According to r2SCAN, tetragonal PaUS4 in I4_1/amd, No. 141 has a cell volume V of 557.3 Å³ and a number of formula units Z of 4. At the r²SCAN+rVV10 level, monoclinic InGa2As3 in Cc, No. 9 shows a cell volume V (Z = 4) of 581.5 Å³. According to r2SCAN, Cd2Zn5HgS2Te6 in Amm2 has a cell volume V of 910.3 Å³ and a number of formula units Z of 2. According to MACE-MPA-0 (machine-learned potential), cubic Mg2HfZrO6 in Fm-3m, No. 225 has a cell volume V of 547.9 Å³ and a number of formula units Z of 4. According to r2SCAN, Zr2AgAuZn2 in Amm2 has a cell volume V of 212.3 Å³, a number of formula units Z of 2 and a volume per atom of 17.69 Å³. At the PET-OMat-S (machine-learned potential) level, cubic elemental iron in Fm-3m, No. 225 shows a cell volume V (4 atoms) of 41.32 Å³. According to r2SCAN, cubic ZrCu2Cd in Fm-3m, No. 225 has a cell volume V (Z = 4) of 256.2 Å³. At the r2SCAN level, tetragonal Ti4NbIn3 in I4/mmm, No. 139 shows a cell volume V of 296.3 Å³ and a number of formula units Z of 2. According to r²SCAN+rVV10, trigonal cadmium(II) telluride in P-3m1, No. 164 has a cell volume V of 135.0 Å³, a number of atoms in the cell of 4 and a volume per atom of 33.74 Å³. At the r2SCAN level, tetragonal elemental barium in I4/mmm, No. 139 shows a cell volume V (2 atoms) of 129.5 Å³ and a volume per atom of 64.77 Å³. At the r2SCAN level, tetragonal BaSc2TiReRuGe in P4/nmm, No. 129 shows a cell volume V (Z = 2) of 297.1 Å³. At the r2SCAN level, ZnSe in P63/mmc shows a cell volume V of 75.95 Å³ and a number of atoms in the cell of 4.